Calculated properties

formula, space group, theory, "CV,m at 50 K [J/(mol K)]", "CV,m at 100 K [J/(mol K)]", "CV,m at 200 K [J/(mol K)]", "CV,m at 298 K [J/(mol K)]", "CV,m at 600 K [J/(mol K)]", "CV,m at 1000 K [J/(mol K)]"
Ag2GeTeO6, R3, r²SCAN, 49, 91, 153, 191, 231, 242
CdSbP, "C2, monoclinic", r2SCAN+rVV10, 30.0, 49.5, 65.1, 69.9, 73.5, 74.4